When substitutional S on the O site (site 3 of 3) in ZrSi₂O₆ (space group C2/c, #15) (site fraction 1/24) is calculated with r2SCAN+rVV10, the substitution energy E_sub is 4.20 eV.
When substitutional S on the Br site (4-fold site) in ordered Cs₀.₄Li₀.₆Br (space group C2/m, #12) (site fraction 1/15) is calculated with DFT-PBEsol, the substitution energy E_sub is 2.79 eV.
When Ag substituting for Ru in RuFeRhGa (space group F-43m) (1 in 8) is calculated with DFT-r2SCAN (remark: doubtful: it includes the strain energy of another functional's geometry), the substitution energy E_sub is 0.73 eV.
When substitutional Pd on the Co site in Ti₃IrCo₂ (space group P4/mmm, #123) (site fraction 1/8) is calculated with DFT-r2SCAN (remark: doubtful), the substitution energy E_sub is 0.29 eV.
We ran DFT-PBEsol on substitutional In on the Pd site (site 2 of 3) in RhPd₃Te₆ (space group R3, #146) (site fraction 1/12) (remark: doubtful) and found that its substitution energy E_sub is 0.85 eV.
When Ti substituting for Pt in fluorite-type PtAl2 (space group Fm-3m) (1 in 8) is calculated with DFT-r2SCAN, the substitution energy E_sub is 4.95 eV.
We ran DFT-r2SCAN on substitutional S on the Br site in Cs₂OsCl₅Br (space group I4mm, #107) (site fraction 1/4) and found that its substitution energy E_sub is 0.83 eV.
When Sr substituting for Nb in Li3NbO4 (space group I-43m) (1 in 4) is calculated with optPBE-vdW, the substitution energy E_sub is 9.30 eV.
We ran DFT-r2SCAN on substitutional Cl on the Te site (next to 6 Te) in PbTe₃ (space group P4/nmm, #129) (site fraction 1/24) (remark: doubtful) and found that its substitution energy E_sub is -0.66 eV.
When Sb substituting for Co in Co2B (space group I4/mcm) (1 in 16) is calculated with DFT-r2SCAN, the substitution energy E_sub is 3.04 eV.
When substitutional Sb on the Si site in half-Heusler LiAlSi (site fraction 1/16) is calculated with DFT-PBEsol, the substitution energy E_sub is 0.28 eV.
We ran DFT-HSE06 on substitutional Ru on the Sb site in Sb₂Se₂Te (space group R3̄m, #166) (site fraction 1/14) (remark: doubtful: it includes the strain energy of another functional's geometry) and found that its substitution energy E_sub is 0.21 eV.
When substitutional Ta on the Cr site in A15 Cr₃Ir (site fraction 1/24) is calculated with MACE-MPA-0 (machine-learned potential), the substitution energy E_sub is -0.18 eV.
We ran DFT-HSE06 on substitutional In on the Cd site in ordered CsMg₀.₅Cd₀.₅P (space group P4̄m2, #115) (site fraction 1/8) and found that its substitution energy E_sub is 0.82 eV.
When substitutional Se on the P site (4-fold site) in Na₃Ca₃AlP₄ (space group P6₃mc, #186) (site fraction 1/16) is calculated with DFT-HSE06 (remark: doubtful: it includes the strain energy of another functional's geometry), the substitution energy E_sub is -0.17 eV.
When substitutional Cr on the Nb site (site 2 of 2) in ordered NbMoS₁.₅Se₂.₅ (space group P3m1, #156) (site fraction 1/6) is calculated with DFT-HSE06 (remark: doubtful: it includes the strain energy of another functional's geometry), the substitution energy E_sub is 1.00 eV.
We ran PET-OMat-S (machine-learned potential) on In substituting for Pd in Y4Pd2Ag (space group R-3m) (1 in 8) and found that its substitution energy E_sub is 0.82 eV.
We ran DFT-HSE06 on substitutional Cu on the Ag site in Ag₂S₃ (space group Fdd2, #43) (site fraction 1/12) (remark: doubtful: it includes the strain energy of another functional's geometry) and found that its substitution energy E_sub is -0.11 eV.
When substitutional Br on the Te site (site 1 of 2) in Sc₄AsTe₃ (space group I4/mmm, #139) (site fraction 1/12) is calculated with r2SCAN+SOC (remark: doubtful: it includes the strain energy of another functional's geometry), the substitution energy E_sub is 0.40 eV.
When Co substituting for Rh in RhPtGe2 (space group Pmn21) (1 in 8) is calculated with r2SCAN+rVV10 (remark: doubtful: it includes the strain energy of another functional's geometry), the substitution energy E_sub is 1.17 eV.
When N substituting for O in Cu6InO8 (space group I4/mmm) (1 in 16) is calculated with DFT-r2SCAN, the substitution energy E_sub is 3.23 eV.
When substitutional Zr on the Nb site (3-fold site) in Nb₃GaC₂ (space group P6₃/mmc, #194) (site fraction 1/24) is calculated with DFT-r2SCAN, the substitution energy E_sub is -0.44 eV.
When Pb substituting for Si (site 1 of 8) in GeSi8C (space group R3m) (1 in 32) is calculated with DFT-PBEsol, the substitution energy E_sub is 1.79 eV.
We ran DFT-PBEsol on substitutional Mo on the W site in Al₂WO₆ (space group P4₂/mnm, #136) (site fraction 1/4) and found that its substitution energy E_sub is 1.12 eV.
When substitutional Ti on the Hf site in ScHfTe₄ (space group P2/m, #10) (site fraction 1/4) is calculated with rVV10, the substitution energy E_sub is 0.44 eV.
When substitutional Ge on the C site in Si₅C (space group Cmc2₁, #36) (site fraction 1/6) is calculated with DFT-HSE06 (remark: doubtful: it includes the strain energy of another functional's geometry), the substitution energy E_sub is -1.25 eV.
We ran DFT-PBEsol on substitutional Ge on the P site (next to 3 B and 1 Ga) in GaB₂P₂Sb (space group P3m1, #156) (site fraction 1/8) and found that its substitution energy E_sub is 0.17 eV.
We ran DFT-PBEsol on Cd substituting for Li in LiTbCu2P2 (space group C2/m) (1 in 4) and found that its substitution energy E_sub is 2.17 eV.
We ran mBEEF on substitutional Sc on the Zr site in ZrNbV₄ (space group F4̄3m, #216) (site fraction 1/4) and found that its substitution energy E_sub is 0.84 eV.
We ran r2SCAN+SOC on substitutional Zn on the In site in Pd₇In (space group Fm3̄m, #225) (site fraction 1/4) and found that its substitution energy E_sub is 0.60 eV.
We ran vdW-DF2 on substitutional S on the Se site in Zr₃Zn₄Se (space group I4/mcm, #140) (site fraction 1/4) (remark: doubtful: it includes the strain energy of another functional's geometry) and found that its substitution energy E_sub is -1.28 eV.
When Se substituting for Bi in Sc2SbBi (space group Pbcm) (1 in 8) is calculated with optPBE-vdW (remark: doubtful: it includes the strain energy of another functional's geometry), the substitution energy E_sub is -1.70 eV.